Computed values

* La$_{4}$CuAu$_{2}$Ge (space group Pmm2): HISS conventional cell volume (8 atoms) 220.8 Å³
* KF (space group Fm$\bar{3}$m): AM05 unit cell volume (8 atoms) 154.1 Å³
* ordered Zr$_{0.5}$Hf$_{0.5}$N (space group Pmmn): PBE cell volume V 95.29 Å³, number of atoms in the cell 8
* Li$_{2}$MgGe (space group Fm$\bar{3}$m): r2SCAN volume of the unit cell 250.1 Å³, number of formula units Z 4
* RuNbO$_{4}$ (space group Cmmm): PET-OMat-S (machine-learned potential) volume of the unit cell 138.6 Å³, number of formula units Z 2
* Sr$_{2}$CoSb$_{2}$ (space group I$\bar{4}$2d): r²SCAN+rVV10 cell volume V 605.8 Å³, number of atoms in the cell 20
* TiO$_{2}$ (space group Pnma): Buckingham (force field) unit cell volume 205.2 Å³, number of atoms in the cell 12
* Hf$_{2}$CAs (space group P6$_{3}$/mmc): optPBE-vdW volume of the unit cell (8 atoms) 128.9 Å³
* La$_{3}$Co$_{2}$Al$_{3}$ (space group Cmcm): r2SCAN unit-cell volume (Z = 4) 704.3 Å³, volume per atom 22.01 Å³
* ZrMo$_{3}$C$_{2}$N$_{2}$ (space group P$\bar{3}$m1): PBEsol unit-cell volume 85.64 Å³, number of atoms in the cell 8
* TaNbP$_{2}$ (space group Pmmn): SevenNet-l3i5 (machine-learned potential) unit cell volume 129.7 Å³, number of formula units Z 2
* C15 CaAl$_{2}$ (space group Fd$\bar{3}$m): AM05 conventional cell volume (24 atoms) 498.5 Å³, volume per atom 20.77 Å³
* Rb2CdZnAs2 (space group P-6m2): PET-MAD-S 1.6+D3(BJ) (machine-learned potential) unit cell volume 177.2 Å³, number of atoms in the cell 6
* tetragonal spinel CuMn$_{2}$O$_{4}$: r2SCAN cell volume V (Z = 4) 286.7 Å³
* KNi$_{3}$PbS$_{2}$ (space group R$\bar{3}$m): r²SCAN+rVV10 cell volume (hexagonal axes) 432.8 Å³, number of atoms in the cell 21
* CdZnO2 (space group P-4m2): MACE-MPA-0 (machine-learned potential) volume of the unit cell (4 atoms) 58.08 Å³